First-principles data

Within r2SCAN+rVV10, the ZrSiTe/1L-GeSe contact is found to have an unrelaxed interfacial cleavage energy of 0.329 J m⁻², an interlayer distance of 3.42 Å, a work function Φ of the contact of 4.92 eV and an E_vac(with sheet) − E_vac(without sheet) of -0.0574 eV.
the Pt (110)/1L-Bi₂Se₃ contact was studied in r2SCAN+rVV10 (remark: the sheet didn't stay whole), where its unrelaxed interfacial cleavage energy equals 2.219 J m⁻², its interlayer distance equals 1.934 Å, its work function Φ of the contact equals 5.443 eV and its E_vac(with sheet) − E_vac(without sheet) equals -0.495 eV.
Within r2SCAN+rVV10, the Ta (110)/1L-MoSSe (Se side down) contact is found to have an unrelaxed interfacial cleavage energy of 1.83 J m⁻², an interlayer distance of 2.37 Å, a work function Φ of the contact of 4.97 eV and an E_vac(with sheet) − E_vac(without sheet) of 0.260 eV.
Within r2SCAN+rVV10, the RhTe₂/1L-PtSe₂ contact is found to have an unrelaxed interfacial cleavage energy of 0.386 J m⁻², an interlayer distance of 3.079 Å, a work function Φ of the contact of 5.175 eV and an E_vac(with sheet) − E_vac(without sheet) of -0.240 eV.
Within r2SCAN+rVV10, the HfN (100)/1L-GeSe contact (remark: the sheet didn't stay whole) is found to have an unrelaxed interfacial cleavage energy of 1.56 J m⁻², an interlayer distance of 2.83 Å, a work function Φ of the contact of 2.31 eV and an E_vac(with sheet) − E_vac(without sheet) of 1.48 eV.
Within r2SCAN+rVV10, monolayer PtTe2 on Au(110) is found to have an unrelaxed interfacial cleavage energy of 1.11 J m⁻², an interlayer distance of 2.46 Å, a work function Φ of the contact of 5.03 eV and an E_vac(with sheet) − E_vac(without sheet) of -0.480 eV.